Calculated properties

According to r2SCAN+U, triclinic SrCaCo(PO4)2 (P-1) has an energy above the convex hull of 18 meV atom⁻¹ and a ρ of 3.81 g/cm3.

According to r²SCAN, LiLa3SnS7 (P63) has an energy above the convex hull of 0.0 meV atom⁻¹, a cohesion energy of 5.03 eV per atom, a ρ of 4.51 g/cm3 and a formation energy with SOC of -1.925 eV per atom. Experimentally, LiLa3SnS7 (P63) has a density of 4.631 g/cm³ (hexagonal, calculated from X-ray cell).

At the r2SCAN+rVV10 level, monoclinic C10H12CdO8 (C2/c) shows an energy above the convex hull of 174 meV atom⁻¹, a cohesion energy of 4.78 eV per atom and a ρ of 2.21 g/cm3.

At the r²SCAN level, triclinic InPO4·H2O (P-1) shows an energy above the convex hull of 0.0 meV atom⁻¹, a cohesion energy of 4.60 eV per atom and a ρ of 4.07 g/cm3. Measurements on it find a density of 4.088 g/cm³ (triclinic, calculated from X-ray cell).

At the r2SCAN+rVV10 level, triclinic C6H5BKN3 (P-1) shows an energy above the convex hull of 319 meV atom⁻¹, a cohesion energy of 5.06 eV per atom and a ρ of 1.33 g/cm3.

According to r2SCAN+rVV10, orthorhombic ZrP2Se7 (Fddd) has an energy above the convex hull of 5 meV atom⁻¹, a cohesion energy of 3.73 eV per atom and a ρ of 4.26 g/cm3.

According to r²SCAN, monoclinic RhNbO4 (P2/c) has an energy above the convex hull of 32 meV atom⁻¹, a cohesion energy of 5.92 eV per atom and a ρ of 6.53 g/cm3.

At the r2SCAN+rVV10 level, monoclinic Na2As2Se5 (C2/m) shows an energy above the convex hull of 106 meV atom⁻¹, a cohesion energy of 2.90 eV per atom and a ρ of 4.17 g/cm3.

According to r²SCAN, monoclinic AgAuF3 (P2_1/c) has an energy above the convex hull of 39 meV atom⁻¹, a cohesion energy of 2.93 eV per atom, a ρ of 8.14 g/cm3 and a formation energy with SOC of -1.157 eV per atom.

According to r2SCAN+U, orthorhombic Rb2MoF7 (Pmn2_1) has an energy above the convex hull of 0.0 meV atom⁻¹ and a ρ of 3.66 g/cm3.

According to r²SCAN, rhombohedral InAsO3 (R3m) has an energy above the convex hull of 39 meV atom⁻¹, a cohesion energy of 4.28 eV per atom and a ρ of 5.07 g/cm3.

At the r²SCAN level, monoclinic SrY2IrO6 (P2_1/c) shows an energy above the convex hull of 155 meV atom⁻¹, a cohesion energy of 6.13 eV per atom, a ρ of 6.69 g/cm3 and a formation energy with SOC of -2.726 eV per atom.

According to r2SCAN+U, Rb2NiPd3F12 (C2) has an energy above the convex hull of 43 meV atom⁻¹ and a ρ of 4.38 g/cm3.

At the r2SCAN+U level, rhombohedral Sr6Mn5O15 (R32) shows an energy above the convex hull of 17 meV atom⁻¹ and a ρ of 5.16 g/cm3.

According to r2SCAN+U, monoclinic AgCoF3 (C2/m) has an energy above the convex hull of 32 meV atom⁻¹ and a ρ of 5.56 g/cm3.

At the r2SCAN+rVV10 level, Li2AgLaI6 (R3) shows an energy above the convex hull of 43 meV atom⁻¹, a cohesion energy of 3.20 eV per atom, a ρ of 4.94 g/cm3 and a formation energy with SOC of -1.251 eV per atom.

According to r2SCAN+rVV10, monoclinic NpPuCl5 (P2_1/m) has an energy above the convex hull of 42 meV atom⁻¹, a cohesion energy of 4.59 eV per atom, a ρ of 5.92 g/cm3 and a formation energy with SOC of -2.353 eV per atom.

According to r2SCAN+rVV10, orthorhombic CsCe2CuSeS3 (Cmcm) has an energy above the convex hull of 0.0 meV atom⁻¹, a cohesion energy of 5.08 eV per atom and a ρ of 5.01 g/cm3.

At the r²SCAN level, LiCuF3 (Cc) shows an energy above the convex hull of 17 meV atom⁻¹, a cohesion energy of 3.97 eV per atom and a ρ of 4.08 g/cm3.

At the r2SCAN+U level, tetragonal MnTiO4 (I-4m2) shows an energy above the convex hull of 58 meV atom⁻¹ and a ρ of 4.23 g/cm3.

According to r2SCAN+rVV10, orthorhombic RbY2CuTe4 (Cmcm) has an energy above the convex hull of 6 meV atom⁻¹, a cohesion energy of 4.32 eV per atom, a ρ of 5.49 g/cm3 and a formation energy with SOC of -1.355 eV per atom.

According to r2SCAN+U, MnAlW2O8 (P-1) has an energy above the convex hull of 72 meV atom⁻¹ and a ρ of 7.45 g/cm3.

According to r2SCAN+rVV10, monoclinic K2SmP2S7 (C2) (remark: 4f levels left out) has an energy above the convex hull of 0.0 meV atom⁻¹ and a ρ of 2.73 g/cm3.

According to r²SCAN, trigonal AlSiP (P3m1) has an energy above the convex hull of 58 meV atom⁻¹, a cohesion energy of 4.32 eV per atom and a ρ of 2.32 g/cm3.